compound  symmetry  theory  remark  result
In2Ga5N2Sb5  Cm  PET-OMAD-S (machine-learned potential)  doubtful: it relaxed to a cell whose proportions differ from the given one's by over 8%  unit cell volume 601.7 Å³; number of formula units Z 2; volume per atom 21.49 Å³
chalcopyrite CuInS2  I-42d  r²SCAN  -  unit cell volume (16 atoms) 339.4 Å³; volume per atom 21.21 Å³
Ga3AlP3Sb  Cm  GGA-PBE  -  unit cell volume 367.4 Å³; number of formula units Z 2
NbPtGa  F-43m  r²SCAN  -  cell volume (12 atoms) 219.0 Å³
Pb3O2Se  C2/m  r²SCAN  -  cell volume (24 atoms) 662.4 Å³
Ti5Sn3  P63/mcm  PW91  -  conventional cell volume 310.6 Å³; number of formula units Z 2
6H-PbI2  P3m1  r2SCAN+rVV10  -  cell volume (9 atoms) 381.4 Å³; volume per atom 42.38 Å³
ordered HgS0.2Se0.8  R3m  PET-OMAD-S (machine-learned potential)  -  unit-cell volume (hexagonal axes, 30 atoms) 843.2 Å³
Na2CuBi3ZrS8  C2/m  HSE  -  unit cell volume (30 atoms) 704.2 Å³
GaBN2  Pmc21  LDA  -  cell volume (Z = 2) 65.78 Å³
La2AgAl3  Cm  r²SCAN  -  unit cell volume 288.2 Å³; number of formula units Z 2
AlGa3AsP3  R3m  GGA-PBE  -  unit cell volume (hexagonal axes) 524.1 Å³; number of atoms in the cell 24; volume per atom 21.84 Å³
Sc2S3  C2/m  r²SCAN  -  volume of the unit cell (Z = 4) 425.5 Å³
Mg4Si2O7(OH)2  Imm2  r2SCAN+rVV10  -  cell volume V (Z = 2) 461.0 Å³
Co3Ni  P4/mmm  MEAM (force field)  -  unit cell volume 44.12 Å³; number of atoms in the cell 4
Nb29N49  Cm  GGA-PBEsol  -  unit cell volume (Z = 2) 2033 Å³
CaFeSi2O6  C2/c  r²SCAN  -  volume of the unit cell 449.2 Å³; number of formula units Z 4; volume per atom 11.23 Å³
ordered Sn0.5Ge0.25Si0.25O2  P2/m  GGA-PBEsol  -  unit cell volume 124.5 Å³; number of atoms in the cell 12
Bi2AuPuO8  P-1  r2SCAN+U  -  cell volume 178.0 Å³; number of atoms in the cell 12; volume per atom 14.83 Å³
CrC6O6  Pnma  GGA-PBE  -  unit-cell volume (Z = 4) 1023 Å³
Ti6SeS5  P-6m2  PET-OMat-S (machine-learned potential)  -  cell volume 182.0 Å³; number of atoms in the cell 12
K2AgCoF6  Fm-3m  r2SCAN+U  -  unit cell volume (40 atoms) 613.6 Å³
Ca2Ir3Zn  R-3m  r²SCAN  -  unit cell volume (hexagonal axes, Z = 3) 319.5 Å³; volume per atom 17.75 Å³
Sc2Se  I4/mmm  HISS  -  conventional cell volume 230.8 Å³; number of atoms in the cell 12; volume per atom 19.24 Å³
Rb2SiO3  P63/m  r²SCAN  -  unit cell volume 879.1 Å³; number of atoms in the cell 36
Sn4Se4S  Cm  GGA-PBEsol  -  cell volume V (18 atoms) 469.3 Å³
GaSe  P-6m2  PET-OMat-S+D3(BJ) (machine-learned potential)  -  volume of the conventional unit cell (Z = 4) 195.8 Å³
Y2PtAs2  P63/mmc  r²SCAN  -  conventional cell volume 222.7 Å³; number of atoms in the cell 10
Sc6N3S2O  C2/m  SevenNet-l3i5 (machine-learned potential)  -  volume of the conventional unit cell (Z = 2) 321.2 Å³
SiO2  C2/m  LDA  -  unit cell volume (Z = 6) 144.4 Å³
TiSiO4  I-4m2  GGA-PBEsol  -  cell volume 119.9 Å³; number of formula units Z 2
CaCd2S3  C2/m  GGA-PBEsol  -  unit cell volume 493.4 Å³; number of atoms in the cell 24